DFT results

| Compound | Space group | Functional | Cell volume V [Å³] | Number of formula units Z | Volume per atom [Å³] |
|---|---|---|---|---|---|
| SnGeSe2 | Pmc21 | vdW-DF3-opt2 | 201.0 | 2 | 25.13 |